First-principles data

Task: estimate the r²SCAN result for RuDySi in Pnma.
Answer: plasma frequency 2.89 eV, rms Fermi velocity 2.70 ×10⁵ m/s, resistivity times mean free path 17.7 ×10⁻¹⁶ Ω m², lowest plasma frequency 2.06 eV, highest plasma frequency 3.59 eV and resistivity times mean free path along best axis 12.7 ×10⁻¹⁶ Ω m²

Task: estimate the r²SCAN result for GaIr₃Y₃ in Cmcm.
Answer: plasma frequency 2.83 eV, rms Fermi velocity 3.44 ×10⁵ m/s, resistivity times mean free path 22.9 ×10⁻¹⁶ Ω m², lowest plasma frequency 1.90 eV, highest plasma frequency 3.88 eV and resistivity times mean free path along best axis 13.6 ×10⁻¹⁶ Ω m²

Task: estimate the r²SCAN result for InPtRhSc in I-4m2.
Answer: plasma frequency 5.06 eV, rms Fermi velocity 7.94 ×10⁵ m/s, resistivity times mean free path 15.5 ×10⁻¹⁶ Ω m², lowest plasma frequency 2.70 eV, highest plasma frequency 7.88 eV and resistivity times mean free path along best axis 6.54 ×10⁻¹⁶ Ω m²

Task: estimate the r²SCAN result for LiBa2Cu3Sb4 in P-4m2.
Answer: plasma frequency 4.35 eV, rms Fermi velocity 7.15 ×10⁵ m/s, resistivity times mean free path 20.2 ×10⁻¹⁶ Ω m², lowest plasma frequency 2.11 eV, highest plasma frequency 5.12 eV and resistivity times mean free path along best axis 15.1 ×10⁻¹⁶ Ω m²

Q: What does r²SCAN give for Pd₂LaCa₂ in P2₁/m?
A: The plasma frequency is 2.39 eV, the rms Fermi velocity is 3.28 ×10⁵ m/s, the resistivity times mean free path is 30.7 ×10⁻¹⁶ Ω m², the lowest plasma frequency is 1.99 eV, the highest plasma frequency is 2.60 eV and the resistivity times mean free path along best axis is 25.9 ×10⁻¹⁶ Ω m².

Q: What does r²SCAN give for Pd₃MnTi₈ in P4/mmm?
A: The plasma frequency is 3.67 eV, the rms Fermi velocity is 3.18 ×10⁵ m/s, the resistivity times mean free path is 12.1 ×10⁻¹⁶ Ω m², the lowest plasma frequency is 1.48 eV, the highest plasma frequency is 4.37 eV and the resistivity times mean free path along best axis is 8.56 ×10⁻¹⁶ Ω m².

Task: estimate the r²SCAN result for Y3Ru2Sn in P4/mmm.
Answer: plasma frequency 4.76 eV, rms Fermi velocity 6.98 ×10⁵ m/s, resistivity times mean free path 15.8 ×10⁻¹⁶ Ω m², lowest plasma frequency 4.33 eV, highest plasma frequency 4.96 eV and resistivity times mean free path along best axis 14.8 ×10⁻¹⁶ Ω m²

Task: estimate the r²SCAN result for Ba2ZnIn7 in P-4m2.
Answer: plasma frequency 3.79 eV, rms Fermi velocity 7.14 ×10⁵ m/s, resistivity times mean free path 26.8 ×10⁻¹⁶ Ω m², lowest plasma frequency 2.55 eV, highest plasma frequency 4.28 eV and resistivity times mean free path along best axis 22.2 ×10⁻¹⁶ Ω m²

Task: estimate the r²SCAN result for Au3Zn7 in C2/m.
Answer: plasma frequency 8.32 eV, rms Fermi velocity 12.9 ×10⁵ m/s, resistivity times mean free path 9.66 ×10⁻¹⁶ Ω m², lowest plasma frequency 7.91 eV, highest plasma frequency 8.63 eV and resistivity times mean free path along best axis 8.91 ×10⁻¹⁶ Ω m²

Q: What does r²SCAN give for GaZnMg₂Sr in I4mm?
A: The plasma frequency is 5.38 eV, the rms Fermi velocity is 6.46 ×10⁵ m/s, the resistivity times mean free path is 11.9 ×10⁻¹⁶ Ω m², the lowest plasma frequency is 4.90 eV, the highest plasma frequency is 6.21 eV and the resistivity times mean free path along best axis is 10.7 ×10⁻¹⁶ Ω m².

Q: What does r²SCAN give for Cu₃PtSr₂Sb₄ in P-4m2?
A: The plasma frequency is 4.24 eV, the rms Fermi velocity is 6.35 ×10⁵ m/s, the resistivity times mean free path is 19.4 ×10⁻¹⁶ Ω m², the lowest plasma frequency is 3.07 eV, the highest plasma frequency is 4.72 eV and the resistivity times mean free path along best axis is 16.1 ×10⁻¹⁶ Ω m².

Task: estimate the r²SCAN result for CeReH9 in P63/mmc.
Answer: plasma frequency 0.60 eV, rms Fermi velocity 0.81 ×10⁵ m/s, resistivity times mean free path 124 ×10⁻¹⁶ Ω m², lowest plasma frequency 0.47 eV, highest plasma frequency 0.80 eV and resistivity times mean free path along best axis 75.2 ×10⁻¹⁶ Ω m²

Task: estimate the r²SCAN result for PdAu2Sn4 in R-3m.
Answer: plasma frequency 6.17 eV, rms Fermi velocity 8.66 ×10⁵ m/s, resistivity times mean free path 12.4 ×10⁻¹⁶ Ω m², lowest plasma frequency 5.56 eV, highest plasma frequency 6.46 eV and resistivity times mean free path along best axis 11.3 ×10⁻¹⁶ Ω m²

Task: estimate the r²SCAN result for BiGa₂La₆ in Immm.
Answer: plasma frequency 1.39 eV, rms Fermi velocity 1.83 ×10⁵ m/s, resistivity times mean free path 52.5 ×10⁻¹⁶ Ω m², lowest plasma frequency 1.27 eV, highest plasma frequency 1.44 eV and resistivity times mean free path along best axis 46.2 ×10⁻¹⁶ Ω m²

Task: estimate the r²SCAN result for Ca7In3N2 in Cmmm.
Answer: plasma frequency 3.18 eV, rms Fermi velocity 4.56 ×10⁵ m/s, resistivity times mean free path 23.3 ×10⁻¹⁶ Ω m², lowest plasma frequency 2.31 eV, highest plasma frequency 4.00 eV and resistivity times mean free path along best axis 15.3 ×10⁻¹⁶ Ω m²

Q: What does r²SCAN give for Al₃NiZr₂ in P6₃/mmc?
A: The plasma frequency is 3.28 eV, the rms Fermi velocity is 3.33 ×10⁵ m/s, the resistivity times mean free path is 16.5 ×10⁻¹⁶ Ω m², the lowest plasma frequency is 2.65 eV, the highest plasma frequency is 4.27 eV and the resistivity times mean free path along best axis is 9.95 ×10⁻¹⁶ Ω m².